Simulation summary

According to r²SCAN+rVV10, FeWTe₂ [P3m1] has a density of states at the Fermi energy including spin-orbit interaction of 0.006 per eV per atom.

According to DFT (r2SCAN), Li₂Ca₂Si₅O₁₃ [P1̄] has a theoretical minimum direct band gap of 5.59 eV.

According to DFT (r2SCAN), Mn₃As₇ [Im3̄m] has a shortest Mn–As bond length of 2.50 Å.

At the r²SCAN+rVV10 level, NaMgAs(101) on a Ba₂ZnN₂(101) substrate shows an interface separation energy of 1.05 J/m^2, a shortest distance across the interface of 2.02 Å and an interface dipole potential of 2.27 eV.

At the r²SCAN+rVV10 with HSE06 band edges level, a phosphorus self-interstitial in In₂AsP [I4̄2d] (in the growth regime where the defect forms most readily) shows an energy of formation for net charge +1 with the electron chemical potential at the VBM of 2.09 eV, an energy of formation for net charge 0 with the electron chemical potential at the VBM of 2.78 eV and an energy of formation for net charge -1 with the electron chemical potential at the VBM of 3.78 eV.

According to DFT (r2SCAN), Zr₂AsTe [P6₃/mmc] has a reflectivity at 450 nm of 38 %, a reflectivity at 550 nm of 39 %, a reflectivity at 633 nm of 45 % and a reflectivity at 650 nm of 45 %.

According to DFT (r2SCAN), La3FeInS7 [P63] has a hull distance of 13 meV/atom, a cohesive energy of 5.12 eV atom⁻¹ and a ρ of 4.74 g/cm³.

According to DFT (r2SCAN), BaPt₂Ga [P6₃/mmc] has a plasma frequency of 4.61 eV, an rms band velocity at the Fermi level of 7.05 ×10⁵ m/s, an electrical resistivity times electron MFP of 17.4 ×10⁻¹⁶ Ω m², a plasma frequency along the direction where it is lowest of 1.92 eV, a ħω_p (max) of 5.48 eV and a ρλ product along the best axis of 12.6 ×10⁻¹⁶ Ω m².

At the hybrid DFT (HSE06) level, C8H11N9O5 [P21/m] shows a theoretical E_g of 3.0 eV.

According to DFT (r2SCAN), N on O's site next to a vacancy of In in InGaZnO4 [P2/m] (an ordered alloy) has an E_bind (positive = bound) for N_O⁰ + V_In³⁻ → (N_O-V_In)³⁻ of -0.26 eV.

According to DFT-PBEsol, HfZnNiAl [P6₃mc] has a lowest q = 0 optical phonon frequency ν_opt (minus sign if imaginary) of 95.24 1/cm, an ab-plane electron-phonon resistivity at 300 K of 47.66 micro-ohm cm, a phonon contribution to the c-axis resistivity at 300 K of 52.44 micro-ohm cm, a λ_ep of 0.420 and an electronic mean free path at T = 300 K of 4.701 nm.

According to r²SCAN+rVV10, Ag2BeSnTe4 [I-42m] has an imaginary part of the dielectric constant due to interband transitions at 3 eV of 7.5 and an imaginary part of the dielectric constant due to interband transitions at 5 eV of 10.

At the DFT (r2SCAN) level, Y₅ScIn₃ [P6̄2m] shows a theoretical E_g of 0.0 eV.

At the DFT (r2SCAN) level, BaNiIrGe₂ [I4̄m2] shows a density of states at the Fermi energy including spin-orbit interaction of 0.48 per eV per atom.

At the r²SCAN+U level, the (011̄2) surface of Ba₃Mn₂O₈ [R3̄m] (O termination above Ba, from the bulk band edges) shows a surface ionisation energy of 4.7 eV.

At the HSE12 level, a substitutional titanium impurity at the hafnium site in HfRuNiZn [Pmmm] (25% Ti doping) shows a D(E) averaged from about 0.4 eV below to about 0.4 eV above E_F of 0.157 states/eV per atom.

At the PBE0 level, YAlO₂S [P4mm] shows a theoretical direct gap E_g,dir of 5.459 eV and a 50th-percentile optical transition energy of 9.973 eV.

At the r²SCAN+rVV10 with HSE06 band edges level, the tellurium vacancy in Ag₂MgSiTe₄ [I4̄2m] (remark: further charges may be stable) shows a 0–0 transition energy for electron capture starting from charge state +1 of 1.00 eV, a lattice reorganization energy λ (e⁻ capture, initial q = +1) of 0.51 eV, a mean phonon energy of the q → q − 1 electron-capture transition with q = +1 of 24 meV, a lower bound on the electron–phonon coupling strength (Huang–Rhys S) for electron capture at defect charge +1 of 20.8, a classical electron capture barrier for charge state +1 of 0.12 eV and an emission maximum assuming radiative electron capture by a center of charge +1 of 0.49 eV.

At the DFT (r2SCAN) level, SrMg2AuGa [I4mm] shows a volume-normalized absorption cross section of a small nanosphere in water (400–700 nm) of 25 μm²/μm³ and a volume-normalized absorption cross section of a small nanosphere in water (700–1350 nm) of 5.9 μm²/μm³.

According to DFT (r2SCAN), Sr2LaAu3 [Cmmm] (remark: metallic, and in good metals electrons carry most of the heat) has a B/G of 2.38, a longitudinal sound velocity v_L of 2.90 km s⁻¹, a shear sound velocity of 1.51 km s⁻¹, a Debye-averaged speed of sound of 1.69 km s⁻¹, a Θ_D of 167 K and a minimum lattice thermal conductivity of 0.36 W m-1 K-1.

According to DD-RSH-CAM, the oxygen vacancy in 3R-AgScO₂ (remark: further charges may be stable) has a (2+/1+) defect level above the top of the valence band of 1.48 eV, a (2+/1+) defect level below the bottom of the conduction band of 2.76 eV, a (1+/0) defect level above the top of the valence band of 2.26 eV and a (1+/0) defect level below the bottom of the conduction band of 1.98 eV.

According to DFT (r2SCAN), HoCuSb2 [P4/nmm] has an average volume per atom of 22 Å³/atom.

According to DFT (r2SCAN), LaHfFe2 [Pmm2] has a ρ of 8.82 g/cm³, a decomposition energy (negative if stable) of 217 meV/atom, a cohesive energy of 4.88 eV atom⁻¹ and a density of states at the Fermi energy of 0.70 per eV per atom.

According to r²SCAN+rVV10, C10H16F6N10O2Si [P-1] has a m* of holes at 2° from the normal to (100) of 2.9 m_e and a b-axis hole effective mass of 9.8 m_e.

According to r²SCAN+rVV10, molybdenum phosphide (101̄1) on a chromium nitride (100) substrate has a shortest distance across the interface of 2.09 Å and an interface dipole potential of 0.78 eV.

According to r²SCAN+rVV10, hafnium nitride (100) on a calcium sulfate (010) substrate (remark: this method failed a lab check: work of separation) has an interface separation energy of 0.799 J/m^2.

At the r²SCAN+rVV10 level, KZnAs [P6̄m2] (evaluated at temperature T = 300 K) shows a median MFP of heat-carrying phonons of 25 nm, a median heat-carrier speed of 2.7 km s⁻¹ and a median relaxation time of heat-carrying phonons of 9.0 ps.

At the r²SCAN+rVV10 level, Bi₂Cu₂InO₄Se₂ [I4/mmm] shows a bismuth electric field gradient (V_zz) of -27.3 ×10²¹ V/m², a Bi quadrupolar asymmetry parameter η_Q of 0.00, a Bi quadrupolar coupling constant C_Q (absolute value) of 278 MHz, a highest NQR transition frequency for Bi of 46.4 MHz, a copper electric field gradient (V_zz) of 1.89 ×10²¹ V/m² and a Cu quadrupolar asymmetry parameter η_Q of 0.00.

At the DFT (r2SCAN) level, Pd₂Pt₄In₂B [I4/mmm] shows a Pd 4d PDOS per atom integrated over occupied states of 9.3, a mean energy of the filled palladium 4d states measured from the Fermi level of -3.42 eV, a Pt 5d PDOS per atom integrated over occupied states of 9.0, a mean energy of the filled platinum 5d states measured from the Fermi level of -3.80 eV, an In 5s PDOS per atom integrated over occupied states of 1.1 and a mean energy of the filled indium 5s states measured from the Fermi level of -6.77 eV.

According to r²SCAN+rVV10, C5H3ClN2O2 [P21/c] has an average Bader volume of C of 9.5 Å3, an average Bader volume of H of 5.7 Å3, an average Bader volume of O of 15.8 Å3, an average Bader volume of N of 10.7 Å3 and an average Bader volume of Cl of 28.2 Å3.

According to r²SCAN with HSE06 band edges, a silicon antisite on the sulfur site in olivine-type Mg₂SiS₄ (Wyckoff position 8d at (0.17, 0.52, 0.25), chemical potential limit that minimizes the defect formation energy) (remark: further charges may be stable) has a defect formation enthalpy with the Fermi energy at midgap of 3.60 eV.

At the r²SCAN, against HSE06's band edges level, Na on Lu's site in M'-LuTaO4 [P2/c] shows a defect acceptor level above the valence band edge of 1.12 eV and a distance of the deepest charge transition level from the closer band edge of 1.12 eV.